Crystal & Space group & System & Functional & Result \\
\hline
zinc-blende ZnS & F$\bar{4}$3m & ε$_{biax}$ = -1.2% in the (001) plane & PBEsol & minimum optical phonon frequency ω$_{min}$ at the Γ point (imaginary modes negative) 284.0 cm^-1 \\
wurtzite BP & P63mc & - & PBE+D3 & minimum optical phonon frequency ω$_{min}$ at the Γ point (imaginary modes negative) 214.0 cm^-1 \\
Nb$_2$MoRu & P4/mmm & - & PBEsol & minimum optical phonon frequency ω$_{min}$ at the Γ point (imaginary modes negative) 123.4 cm^-1; 300 K lattice-scattering resistivity in the basal plane 12.62 μΩ cm; ρ$_c$ (phonon-limited, 300 K) 14.00 μΩ cm; electron-phonon mass enhancement parameter λ 0.255; electronic mean free path at T = 300 K 14.94 nm \\
BaAlGa & P$\bar{6}$m2 & - & PBEsol & minimum optical phonon frequency ω$_{min}$ at the Γ point (imaginary modes negative) 85.51 cm^-1; 300 K lattice-scattering resistivity in the basal plane 91.21 μΩ cm; ρ$_c$ (phonon-limited, 300 K) 236.3 μΩ cm; electron-phonon mass enhancement parameter λ 0.642; electronic mean free path at T = 300 K 3.031 nm \\